First-principles data

At the r2SCAN level, the mercury cadmium oxide HgCd4O5 (C2/m) shows an energy above hull (E_hull) of 47 meV per atom, an E_coh of 2.94 eV per atom, a density of states at the Fermi level of 0.05 per eV per atom, an unrenormalized Sommerfeld coefficient γ0 of 1.2 mJ/(mol K²), a crystal density of 9.12 g cm⁻³ and a DFT+SOC formation energy of -1.042 eV per atom.
At the r2SCAN+rVV10 level, the rubidium copper plutonium telluride Rb2Cu2PuTe4 (C2/m) shows an energy above hull (E_hull) of 7 meV per atom, an E_coh of 3.54 eV per atom, a density of states at the Fermi level of 0.45 per eV per atom, an unrenormalized Sommerfeld coefficient γ0 of 9.54 mJ/(mol K²), a crystal density of 6.23 g cm⁻³ and a DFT+SOC formation energy of -0.915 eV per atom.
According to r2SCAN, the yttrium copper sulfide Y6CuS5 (C2/m) has an energy above hull (E_hull) of 0.0 meV per atom, an E_coh of 5.56 eV per atom, a density of states at the Fermi level of 0.35 per eV per atom, an unrenormalized Sommerfeld coefficient γ0 of 10.0 mJ/(mol K²) and a crystal density of 4.86 g cm⁻³.
At the r2SCAN level, the Ba-In-Al compound BaIn2Al2 (P4/nmm) shows an energy above hull (E_hull) of 18 meV per atom, an E_coh of 3.18 eV per atom, a density of states at the Fermi level of 0.22 per eV per atom, an unrenormalized Sommerfeld coefficient γ0 of 2.60 mJ/(mol K²) and a crystal density of 5.24 g cm⁻³.
According to r2SCAN, the Zn-Ga-Al compound ZnGa2Al3 (P-1) has an energy above hull (E_hull) of 76 meV per atom, an E_coh of 2.91 eV per atom, a density of states at the Fermi level of 0.35 per eV per atom, an unrenormalized Sommerfeld coefficient γ0 of 4.98 mJ/(mol K²) and a crystal density of 4.91 g cm⁻³.
According to r2SCAN+rVV10, Ag2CdSnTe2Se2 (Fmm2) has an energy above hull (E_hull) of 49 meV per atom, an E_coh of 2.98 eV per atom, a density of states at the Fermi level of 0.004 per eV per atom, an unrenormalized Sommerfeld coefficient γ0 of 0.08 mJ/(mol K²), a crystal density of 5.89 g cm⁻³ and a DFT+SOC formation energy of -0.286 eV per atom.
According to r2SCAN+rVV10, In2BiAs (I-42d) has an energy above hull (E_hull) of 20 meV per atom, an E_coh of 2.91 eV per atom, a density of states at the Fermi level of 0.004 per eV per atom, an unrenormalized Sommerfeld coefficient γ0 of 0.04 mJ/(mol K²), a crystal density of 6.54 g cm⁻³ and a DFT+SOC formation energy of -0.172 eV per atom.
According to r2SCAN, the cesium scandium uranium oxide Cs2ScU3O12 (R-3m) has an energy above hull (E_hull) of 51 meV per atom, an E_coh of 6.19 eV per atom, a density of states at the Fermi level of 0.42 per eV per atom, an unrenormalized Sommerfeld coefficient γ0 of 18.0 mJ/(mol K²), a crystal density of 6.05 g cm⁻³ and a DFT+SOC formation energy of -3.140 eV per atom.